First-principles data

orthorhombic Mo3W2Ta3 (Immm, #71), uniaxial strain ε = +1.6% along [010]
functional: r2SCAN
maximum first-shell W–neighbour separation r_max: 3.217 Å
strain averaged over the two transverse directions: -0.503 %